Computed values

With r2SCAN+rVV10, we obtain for monoclinic Br4 Cs1 Ga1 Zn1 [P2_1/m, monoclinic] a theoretical band gap of 3.46 eV.

Calculations on orthorhombic Cs2 P3 [Fmmm, orthorhombic] with HSE06 + SOC yield an intrinsic electrical conductivity divided by the relaxation time at 900 K of 0.0013 ×10¹⁸ per Ω m s.

With r2SCAN with HSE06 band edges, we obtain for N on S's site in Na2Ba2UO2S4 [P-1] (site 2i at 0.1 0.2 0.62) an E_ZPL (electron capture, initial charge 0) of 1.70 eV, a lattice relaxation energy for electron capture by the 0 charge state of 0.59 eV, an average phonon energy for electron capture in charge state 0 of 41 meV and a free-to-bound emission peak (radiative electron capture, initial q = 0) of 1.11 eV.

Calculations on Ta2Ni3B2 [Cmmm] with r2SCAN yield a volume per atom of 11.0 Å³/atom.

With a learned potential, we obtain for a-Si0.38Y0.33Sr0.2Ti0.09O1.64 a density ρ of 3.914 g/cm^3, a number density n of 70.590 atoms/nm³ and an average cation CN of 5.624.

With r2SCAN+rVV10, we obtain for triclinic C18H16Cl2N4O2S2 [P-1, triclinic] a Pugh ratio (K/G) of 1.87, a longitudinal sound velocity v_L of 3.79 km s⁻¹, a shear-wave speed c_s of 2.12 km s⁻¹, a Debye velocity of 2.36 km s⁻¹, a Debye temperature of 321 K and a minimum lattice thermal conductivity of 0.94 W m⁻¹ K⁻¹.

With r2SCAN+rVV10, we obtain for Fm-3m BaS(100) on Fm-3m ZrO2(111) an interface separation energy of 0.631 J m⁻², a shortest distance across the interface of 2.66 angstrom and an interface dipole potential of -1.40 eV.

With r2SCAN, we obtain for monoclinic Cr1 Cu1 S4 Zr1 [Cm, monoclinic] (at 300 K) a wavenumber below which vibrational modes carry 50% of the heat current of 37 cm-1 and a wavenumber below which vibrational modes carry 90% of the heat current of 133 cm-1.

With r2SCAN, we obtain for beta-NaFeO2-type ZnGeN2 (remark: signs depend on the cell's orientation) a piezoelectric coefficient d15 of -3.6 pC/N, a piezoelectric coefficient d24 of -2.9 pC/N, a piezoelectric coefficient d31 of -1.3 pC/N, a piezoelectric coefficient d32 of -1.5 pC/N and a piezoelectric coefficient d33 of 2.4 pC/N.

Calculations on rhombohedral F6 Sr1 V1 [R-3m, rhombohedral] (+1% biaxial strain in the (11-20) plane) with LDA+U yield a maximum site-projected spin moment of 0.938 Bohr magnetons.

With HSE06, we obtain for LaLuCu2O2Se2 [P4mm] a volume per atom of 17.2 Å³/atom.

With r2SCAN, we obtain for MgVB4 [Immm] a formation energy per atom of -0.45 eV/atom.